Simulation summary

Cs<sub>2</sub>PuO<sub>2</sub>(OH)<sub>2</sub> (No. 2)
functional: r2SCAN meta-GGA
magnetisation μ<sub>0M</sub>: 0.29 T

Fe2RuGe (F-43m)
functional: r2SCAN meta-GGA
magnetisation μ<sub>0M</sub>: 1.25 T
spin polarization at E<sub>F</sub>: -42 %